Crystal & Symmetry & Functional & Result \\
\hline
NbMoCo2 & Cmmm & LAK & cell volume V 110.7 Å³; number of atoms in the cell 8; volume per atom 13.84 Å³ \\
W$_{3}$MoC$_{4}$ & Cmm2 & PET-MAD-S 1.6 (machine-learned potential) & cell volume V 167.9 Å³; number of formula units Z 2; volume per atom 10.49 Å³ \\
Li$_{5}$SbTe & P4/mmm & DFT (PBE) & cell volume V 139.9 Å³; number of atoms in the cell 7; volume per atom 19.99 Å³ \\
MgAg2F8 & I422 & r2SCAN meta-GGA & cell volume V 280.1 Å³; number of formula units Z 2 \\
Zr$_{3}$Si$_{2}$ & P4/mbm & DFT-LDA & cell volume V 179.1 Å³; number of formula units Z 2 \\
zinc aluminate spinel & Fd-3m & DFT (PBEsol) & cell volume V 531.0 Å³; number of formula units Z 8 \\
Mn$_{2}$O$_{3}$ (dimanganese trioxide) & C2/m & r2SCAN+U+rVV10 & cell volume V 105.8 Å³; number of atoms in the cell 10 \\
K$_{3}$NbO$_{8}$ & I-42m & DFT (PBEsol) & cell volume V 358.3 Å³; number of atoms in the cell 24 \\
Er$_{12}$Mn$_{2}$Sn$_{3}$ & I4/mmm & DFT (PBE) & cell volume V (34 atoms) 905.1 Å³; volume per atom 26.62 Å³ \\
AgLiHgSiS$_{4}$ & I-4 & r2SCAN meta-GGA & cell volume V 343.6 Å³; number of atoms in the cell 16; volume per atom 21.47 Å³ \\
Hf$_{2}$VWSi$_{4}$ & Pmmm & DFT (PBE) & cell volume V 125.0 Å³; number of atoms in the cell 8; volume per atom 15.63 Å³ \\
chalcopyrite AgGaSe2 & I-42d & SCAN & cell volume V 395.2 Å³; number of formula units Z 4 \\
1T-ferrous iodide & - & DFT (PBE) & cell volume V 106.1 Å³; number of atoms in the cell 3 \\
Bi(C$_{2}$O$_{4}$)(OH) & Pnma & HSE06 hybrid DFT & cell volume V 438.1 Å³; number of atoms in the cell 36 \\
Sr$_{2}$BeN$_{2}$ & I4/mmm & DFT (PBEsol) & cell volume V (10 atoms) 168.2 Å³ \\
SrZn$_{2}$AlSi & C2 & DFT (PBEsol) & cell volume V (Z = 2) 190.3 Å³ \\